Calculated properties

r2SCAN run on Ca2Pt3CuGe4 (P-4m2) finished: volume = 19 Å³/atom
r2SCAN with HSE06 band edges run on α-cuprous tetrachloroaluminate, Cu-site Ni finished: emission width at 300 K (electron capture at charge +1) = 0.33 eV
PBEsol run on monoclinic Ti4HfC2N3 (C2/m), (001)-oriented surface, film thickness 4.8 Å finished: density of states within about 0.2 eV of the Fermi level = 0.365 states/eV per atom
r2SCAN with HSE06 band edges run on RbBaScSi3O9 (P21/c), K on Ba's site (remark: further charges may be stable) finished: unpaired electrons (charge 0) = 1, unpaired electrons (charge -1) = 0.00
r2SCAN+rVV10 run on orthorhombic BiAu2Ca2 (Cmmm) finished: resistivity times mean free path along worst axis = 36.1 ×10⁻¹⁶ Ω m²
r2SCAN run on AgAu3Zn2 (Cmmm) finished: interband ε2 (0.5 eV) = 79, interband ε2 (0.75 eV) = 66, interband ε2 (1 eV) = 26, interband ε2 (1.25 eV) = 13, interband ε2 (1.5 eV) = 7.9, interband ε2 (2 eV) = 6.4
r2SCAN run on Au5Sb (C2/m) finished: states at the Fermi level per eV per atom of its element (Au 5d) = 0.083, states at the Fermi level per eV per atom of its element (Sb 5s) = 0.045, states at the Fermi level per eV per atom of its element (Sb 5p) = 0.47
r2SCAN run on monoclinic FeCa2N2 (C2/m) finished: isochoric specific heat at 298 K = 0.622 J/(g K)